Calculated properties

* YHf5N6(10-1) slab (space group C2/m): r2SCAN meta-GGA workfunction 1.9 eV